Calculated properties

triclinic C6H6CdINO3 (P-1) was studied in r2SCAN+rVV10, where its elastic modulus c11 equals 18.2 GPa, its elastic modulus c12 equals 15.6 GPa, its elastic modulus c13 equals 10.3 GPa, its elastic modulus c22 equals 55.7 GPa, its elastic modulus c23 equals 15.6 GPa and its elastic modulus c33 equals 22.5 GPa.
Within r2SCAN meta-GGA, tetragonal Ca2GeN4Si (I-4) is found to have an elastic modulus c11 of 334 GPa, an elastic modulus c12 of 73.3 GPa, an elastic modulus c13 of 105 GPa, an elastic modulus c33 of 129 GPa, an elastic modulus c44 of 104 GPa and an elastic modulus c66 of 35.6 GPa.